{"compound": "Ge3Sn", "space_group": "P-4m2", "method": "DFT-PBEsol", "formation energy [eV/atom]": 0.0}
{"compound": "ZrFe2MnTe2", "space_group": "No. 115", "method": "DFT-PBE", "density [g/cm³]": 7.92, "energy above competing phases [meV/atom]": 247, "cohesive energy [eV/atom]": 4.33, "states at Fermi level [per eV per atom]": 0.39}
{"compound": "zinc-blende InP", "space_group": "F-43m", "lab value": "band gap = 1.35 eV (sphalerite, at Γ)", "method": "PBE+D3", "calculated smallest direct gap [eV]": 0.650}
{"compound": "TcNbPbKO6", "space_group": "No. 99", "method": "r2SCAN+rVV10", "largest atomic moment [μB]": 1.48, "magnetisation [T]": 0.00, "lead of parallel spins over the best other order [meV per magnetic atom]": -356}
{"compound": "γ-Ge3N4", "space_group": "Fd-3m", "lab value": "Ge3N4 (phase not stated): static permittivity = 6.5 (film)", "method": "DFT-PBE", "static dielectric constant": 16}
{"compound": "Tl5BiO4", "space_group": "P1", "system": "no spin", "method": "DFT-r2SCAN", "volume [Å³/atom]": 24}
{"compound": "ScYK2Se4", "space_group": "No. 10", "method": "r2SCAN+rVV10", "formation energy [eV/atom]": -2.0}
{"compound": "ordered AlTe0.5Se0.5", "system": "neutral Se monovacancy (VSe) in a sheet, 36 atoms per supercell", "method": "DFT-PBEsol", "height between the outermost atoms [Å]": 5.418, "mean outward shift of the defect site's first shell of neighbours [Å]": -0.285, "largest shift of a host atom [Å]": 0.330}